{"formula": "Ca2Th3BAs3", "sg": "P63/mcm", "case": "spin-orbit: if heavy", "xc": "the Boltzmann equation for a metal (on r2SCAN's electron-phonon coupling, with PBEsol's spin-orbit correction)", "phonon-limited resistivity at 300 K [μΩ cm]": 164.57, "phonon-limited resistivity at 300 K along the best direction in r2SCAN, with any correction for spin-orbit coupling [μΩ cm]": 102.52, "ratio of the highest to the lowest resistivity by direction in r2SCAN, with any correction for spin-orbit coupling": 2.30, "mean free path of electrons at 300 K [nm]": 2.2, "Drude lifetime of the electrons at 300 K in r2SCAN, with any correction for spin-orbit coupling [fs]": 8.4, "resistivity at 300 K of a square wire 8 nm wide in r2SCAN, with any correction for spin-orbit coupling [μΩ cm]": 120.9}